Formula  Symmetry  Case  Functional  Remark  Theoretical band gap [eV]  experimental value
L21 VNi2Ga  -  -  DFT-HSE06  -  0.00  -
ZrGe2S5Te  Cm  -  DFT (LDA)  -  0.15  -
Ti5Pb3  P63/mcm  -  DFT-HSE06  -  0.00  -
Sc2InAlN4  P2/m  -  DSH  -  2.94  -
α′-Ag3In  Pm-3m  +1% uniaxial strain along [111]  WC  -  0.00  -
D023 MgAg3  -  -  DFT-r2SCAN  -  0.00  -
SnSi2  I-4m2  at 4 GPa  HSE12  -  0.93  -
LiTlP2O7  P21  -  DFT-r2SCAN  -  3.12  -
Sr3Y2P4  Pmc21  -  DFT-r2SCAN  -  0.00  -
Sr24CeHf5O36  P-3  -  r2SCAN0  -  5.74  -
NaBO2  R-3c  -  DFT-HSE06  -  6.04  -
zincblende ZnS  F-43m  -  DD-r2SCANH  -  3.93  band gap 3.6 eV (sphalerite, at Γ)
NiB4  R-3m  -1.6% biaxial strain in the (0001) plane  DFT-HSE06  -  0.00  -
Y3ScO6  R3  +0.8% uniaxial strain along [0001]  DFT-HSE06  -  6.31  -
CaNi2AlAs  I-4m2  -  DFT-PBEsol  -  0.00  -
Sr2Sb2S5  Pca21  -  r2SCAN+rVV10  -  1.45  -
CaTaSbO6  P2/c  -  DFT-HSE06  -  5.45  -
MnRhGe  P-62m  -  DFT-r2SCAN  -  0.00  -
CrZr2NbN4  I-4m2  spins alternating (001) planes  DFT-HSE06  -  0.00  -
Ba2YCu3O6F  Pmmm  -  DFT-HSE06  -  2.58  -
Tl2Pt5S6  P21/c  -  DFT-HSE06  -  1.64  -
RbKRu2S4  C2  -  r2SCAN+rVV10  -  0.07  -
Er5Ir4Si10  P4/mbm  -  DFT-r2SCAN  4f levels left out  0.00  -
BaMg2LaFe  P4/mmm  +2% biaxial strain in the (001) plane, other dimensions held  DFT-HSE06  -  0.00  -
Rb2CuCl4  P4/mmm  -  DFT-HSE06  -  2.97  -
C4H6N2Te2Pb  Pmmn  at 1 GPa  GW (G₀W₀@HSE06)  -  3.40  -
LiReBr6  C2/m  -  r2SCAN+rVV10  -  0.00  -
La2Cd2SbPO2  P4mm  -  DFT-r2SCAN  -  1.21  -
MoS3  Imma  +1% biaxial strain in the (001) plane  DFT (LDA)  -  0.00  -
AgCuCdSnSe4  I-4  -  DFT-HSE06  -  0.74  -
Co4Al3Si  P4/mmm  -  DFT-r2SCAN  -  0.00  -
chalcopyrite ZnGeSb2  I-42d  -  DFT-HSE06  -  0.61  -